Simulation summary

A (1 1 0) slab of TaNb<sub>4</sub>C<sub>4</sub> (tantalum niobium carbide) (I4/m) (terminated by Ta over NbC) was studied in DFT (r2SCAN), where its work function equals 3.16 eV.
A (1 1 0) slab of TiNb<sub>2</sub>Sn intermetallic (F-43m) (t<sub>film</sub> = 7.0 Å) was studied in DFT (r2SCAN), where its work function equals 4.34 eV.
A (1 0 0) slab of Tl<sub>5</sub>As (thallium arsenide) (C2/m) was studied in DFT (r2SCAN), where its work function equals 3.66 eV.
A (10-10) slab of Y<sub>3</sub>PtPd<sub>2</sub>Sn<sub>3</sub> intermetallic (P-62m) (t<sub>film</sub> = 6.4 Å) was studied in HSEsol, where its work function equals 3.23 eV.
A (10-10) slab of TiVGaN (titanium vanadium gallium nitride) (P6<sub>3</sub>mc) was studied in DFT (r2SCAN), where its work function equals 3.83 eV.
Within DFT (r2SCAN), the (100) surface of Dy2PdGe (P21/m) is found to have a work function of 3.14 eV.
A (0 0 1) slab of Ca<sub>5</sub>Pt<sub>2</sub> intermetallic (C2/c) (terminated by Ca over Ca and CaPt) was studied in DFT (r2SCAN), where its work function equals 2.77 eV.
The (100) surface of B19 TiPd (Pmma) (9.1 Å film) was studied in DFT (PBEsol), where its work function equals 4.30 eV.
Within DFT (r2SCAN), a (1 0 3) slab of LaNi<sub>2</sub>Al<sub>5</sub> intermetallic (Immm) (terminated by Ni over LaAl<sub>5</sub>) is found to have a work function of 4.09 eV.
Within DFT (r2SCAN), a (0 1 0) slab of AgTeI (C2/m) (t<sub>film</sub> = 10.5 Å) is found to have a work function of 5.60 eV.
Within r2SCAN+rVV10, a (10-10) slab of Sc<sub>3</sub>GaO (scandium gallium oxide) (P6<sub>3</sub>/mmc) (t<sub>film</sub> = 15.8 Å) is found to have a work function of 4.04 eV.
A (1 0 0) slab of orthorhombic perovskite samarium nickelate (terminated by 2 O over Sm) was studied in DFT (r2SCAN), where its work function equals 5.77 eV.
A (1 1 0) slab of C15 Laves phase BaRh<sub>2</sub> (terminated by a half-occupied layer of Rh over BaRh) was studied in DFT (r2SCAN), where its work function equals 2.90 eV.
Within DFT (r2SCAN), the (001) surface of LaMgGe (P4/nmm) (ending in La over Ge) is found to have a work function of 2.68 eV.
The (101) surface of LaMgPdGe2 (I-4m2) (ending in half a plane of La over Mg) was studied in DFT (r2SCAN), where its work function equals 2.50 eV.
A (0 0 1) slab of V<sub>2</sub>Sb (vanadium antimonide) (I4/mmm) was studied in DFT (r2SCAN), where its work function equals 4.26 eV.
The (11-22) surface of CaLaZn10 (P6/mmm) was studied in DFT (r2SCAN), where its work function equals 3.80 eV.
Within DFT (r2SCAN), a (0001) slab of Y<sub>10</sub>RhAl<sub>3</sub> intermetallic (P6<sub>3</sub>/mmc) (terminated by 3 Y over Y<sub>3</sub>RhAl<sub>3</sub>) is found to have a work function of 2.78 eV.
A (01-13) slab of LaScPt<sub>2</sub>Ge<sub>2</sub> (lanthanum scandium platinum germanide) (P-3m1) was studied in DFT (r2SCAN), where its work function equals 3.20 eV.
A (0 1 1) slab of NdNiC<sub>2</sub> (neodymium nickel carbide) (Amm2) (terminated by Nd over C) was studied in DFT (r2SCAN), where its work function equals 2.77 eV.
The (100) surface of YNiSb (F-43m) (ending in half a plane of Ni over YSb) was studied in DFT (r2SCAN), where its work function equals 3.35 eV.
Within DFT (PBEsol), the (100) surface of Cu2FeSnS4 (I-42m) (8.1 Å film) (remark: not the ground state) is found to have a work function of 5.33 eV.
Within r2SCAN+rVV10, a (10-15) slab of Mg<sub>4</sub>NiRh intermetallic (P6<sub>2</sub>22) (without spin polarization) is found to have a work function of 3.88 eV.
Within DFT (r2SCAN), a (10-10) slab of La<sub>9</sub>In<sub>3</sub>C<sub>2</sub> (lanthanum indium carbide) (P-3m1) (terminated by LaIn over 2 La) is found to have a work function of 3.09 eV.
A (2 1 1) slab of A-site-ordered perovskite calcium copper ruthenate (terminated by O over CaRu (out of CaCuRu<sub>2</sub>), O, O and O) was studied in DFT (r2SCAN), where its work function equals 4.94 eV.
A (0 0 1) slab of La<sub>2</sub>Au<sub>4</sub>GeSi<sub>3</sub> (P-4m2) (terminated by a half-occupied layer of Au over GeSi) was studied in DFT (r2SCAN), where its work function equals 4.79 eV.
A (4 0 1) slab of GaSn<sub>3</sub>Sb (gallium tin antimonide) (C2/m) was studied in r2SCAN+rVV10, where its work function equals 4.65 eV.
A (0001) slab of Nb<sub>3</sub>VSn<sub>2</sub>C<sub>2</sub> (niobium vanadium tin carbide) (P3m1) (terminated by Sn over Nb, C, Nb, Sn and V) was studied in DFT (r2SCAN), where its work function equals 4.99 eV.
Within DFT (r2SCAN), a (1 1 0) slab of CoNiZn<sub>2</sub> intermetallic (Fm-3m) (t<sub>film</sub> = 4.0 Å) (remark: doubtful) is found to have a work function of 4.33 eV.
Within hybrid DFT (HSE06), a (1 0 0) slab of Pu<sub>2</sub>Ni<sub>2</sub>In intermetallic (P4/mbm) (t<sub>film</sub> = 3.5 Å) (remark: not the ground state) is found to have a work function of 2.68 eV.
A (0 1 0) slab of MgZrZnGa intermetallic (Pmmm) (terminated by ZrZn over MgGa) was studied in DFT (r2SCAN), where its work function equals 3.91 eV.
Within DFT (r2SCAN), a (0001) slab of FeCo<sub>3</sub>Ga<sub>2</sub> intermetallic (P-3m1) (terminated by Ga over Co and Ga) is found to have a work function of 4.79 eV.